| Compound | Method | Remark | Result |
|---|---|---|---|
| film of V2GaC(0001) [P6_3/mmc] on RbAgO(101) [I4/mmm] | r²SCAN+rVV10 | this method failed a lab check: work of separation | work per unit area to separate the interface into two free surfaces 2.27 J/m2 |
| film of TiW(110) [Fd-3m] [bcc (110)] on CdF2(110) [Fm-3m], coincidence cell 3 | r²SCAN+rVV10 | this method failed a lab check: work of separation | work per unit area to separate the interface into two free surfaces 2.69 J/m2 |
| film of MgSe(100) [Fm-3m] on Ge(100) [Fd-3m] | r²SCAN+rVV10 | - | work per unit area to separate the interface into two free surfaces 0.823 J/m2; closest atomic contact across the interface 2.74 Å; interface dipole -1.09 eV |
| film of TbAs(100) [Fm-3m] on Pb2O3(10-1) [P2_1/c] | r²SCAN+rVV10 | this method failed a lab check: work of separation | work per unit area to separate the interface into two free surfaces 1.76 J/m2 |
| film of AlP(110) [F-43m] on Ca3SiO(100) [Pnma] | r²SCAN+rVV10 | - | work per unit area to separate the interface into two free surfaces 1.11 J/m2; closest atomic contact across the interface 2.33 Å; interface dipole 2.58 eV |
| film of AgCl(100) [Fm-3m] on C(100) [Fd-3m] | r²SCAN+rVV10 | - | work per unit area to separate the interface into two free surfaces 1.64 J/m2; closest atomic contact across the interface 1.81 Å |
| film of TiAl3(101) [I4/mmm] on GeTe(11-20) [R3m] | r²SCAN+rVV10 | this method failed a lab check: work of separation | work per unit area to separate the interface into two free surfaces 2.11 J/m2 |
| Pnnm CaCl2(100) on P63mc BeO(11-20), fit 2 | r²SCAN+rVV10 | - | work per unit area to separate the interface into two free surfaces 0.307 J/m2; closest atomic contact across the interface 2.07 Å; interface dipole 1.25 eV |
| film of Ir3Si(001) [I4/mcm] on Cu(110) [Fm-3m], coincidence cell 3 | r²SCAN+rVV10 | - | work per unit area to separate the interface into two free surfaces 3.95 J/m2; closest atomic contact across the interface 2.37 Å; interfacial contact potential 0.794 eV |
| film of AlGaAs2(001) [P-4m2] [zincblende (100)] on BeTe(100) [F-43m], coincidence cell 2 | r²SCAN+rVV10 | - | work per unit area to separate the interface into two free surfaces 1.91 J/m2; closest atomic contact across the interface 2.26 Å; interface dipole -0.277 eV |
| film of TaB(010) [Cmcm] on ZrB12(100) [Fm-3m] | r²SCAN+rVV10 | - | work per unit area to separate the interface into two free surfaces 4.92 J/m2; closest atomic contact across the interface 1.88 Å; interfacial contact potential -0.99 eV |
| film of Ir(100) [Fm-3m] on ZrB12(100) [Fm-3m], coincidence cell 2 | r²SCAN+rVV10 | - | work per unit area to separate the interface into two free surfaces 5.25 J/m2; closest atomic contact across the interface 2.26 Å; interfacial contact potential 1.53 eV |